At the r2SCAN level, GaNiTi₄N₂ (P6̄m2) shows a m(Ni) of 0.16 μB.
According to r2SCAN, Ag₂FeLa₈ (C2/m) has a m(Fe) of 1.47 μB.
At the r2SCAN level, AgPdBa₆ (P3̄1c) shows a m(Ag) of -0.04 μB.
At the r2SCAN level, ordered Hf₀.₅Ti₀.₅Ag₂ (P4/mmm) shows a m(Hf) of -0.29 μB and a m(Ti) of 0.82 μB.
According to r²SCAN+U, CsBaMoF6 (Imma) has a m(Mo) of 1.72 μB.
According to r2SCAN, Ga3Am(BO3)4 (C2) has a m(Am) of 5.46 μB.
According to r²SCAN+U, CrCuBaF₇ (Cc) has a m(Cu) of -0.76 μB and a m(Cr) of 2.36 μB.
According to r2SCAN, Cu3CrSe4 (I-42m) has a m(Cr) of 2.31 μB and a m(Se) of -0.15 μB.
At the r2SCAN level, Zr5Zn2Sb (I4/mcm) shows a m(Sb) of -0.05 μB.
At the r2SCAN level, Ti2Cu2Al (P42/mnm) shows a m(Cu) of 0.05 μB.
At the r2SCAN level, Sn₂La₅Ge (Pbam) shows a m(Sn) of -0.06 μB and a m(Ge) of -0.08 μB.
At the r²SCAN+U level, VEu₂O₄ (C2/m) shows a m(Eu) of 6.43 μB and a m(V) of 1.29 μB.
According to r2SCAN, V2MoCo9 (R3m) has a m(Mo) of -0.41 μB.
According to r2SCAN, Ga₅NiSc₆ (Cmmm) has a m(Ni) of 0.62 μB.
At the r2SCAN level, RhHgTeO₆ (C2/c) shows a m(Rh) of 0.47 μB.
At the r2SCAN level, CuHfSc (P4/nmm) shows a m(Sc) of 0.38 μB and a m(Hf) of 0.04 μB.
According to r²SCAN+rVV10, C8H22CeCl3O3 (P-1) has a m(Ce) of 0.96 μB.
According to r2SCAN, GaFe₅ (Cmmm) has a m(Ga) of -0.12 μB.
According to r²SCAN+rVV10, Am₂SrSe₄ (I4̄2d) has a m(Am) of 6.08 μB and a m(Se) of -0.18 μB.
At the r2SCAN level, U₂Eu₃O₁₀ (C2/m) shows a m(U) of 0.23 μB.
According to r²SCAN+rVV10, cubic cesium europium chloride has a m(Eu) of 6.84 μB.
At the r2SCAN level, Ga₄Co₅Y₂ (Fmmm) shows a m(Y) of -0.15 μB and a m(Ga) of -0.04 μB.
According to r²SCAN+rVV10, NpCs₃Br₆ (P2₁/c) has a m(Np) of 3.76 μB.
At the r2SCAN level, CrMn2Co (P4/mmm) shows a m(Cr) of -2.82 μB, a m(Mn) of 3.26 μB and a m(Co) of 1.69 μB.